Calculated properties

formula; symmetry; case; theory; result
nickel(II) sulfate (NiSO4); Cmcm; temperature: 300, mass of: Ni, mass: 117.4; Boltzmann equation in r²SCAN+U, with Ni's mass set to 117.4; "mean width of the phonons, as a share of their frequency, at 300 K by the Boltzmann equation in r2SCAN+U, with one element's mass changed 1.58 %; share of the lattice thermal conductivity that is tunnelling between modes at 300 K by the Boltzmann equation in r2SCAN+U, with one element's mass changed 1.77 %; share of the heat-carrying phonons' scattering that is by four-phonon collisions at 300 K by the Boltzmann equation in r2SCAN+U, with one element's mass changed 6.3 %; free path beyond which half of the heat is carried at 300 K by the Boltzmann equation in r2SCAN+U, with one element's mass changed 39.6 nm"
RbGdTe2O8; C2/c; -; r²SCAN; "quadrupole coupling size (Gd) 194 MHz; highest NQR line (Gd) 106 MHz; field gradient Vzz (Te) 12.7 ×10²¹ V/m²; field gradient's asymmetry (Te) 0.92"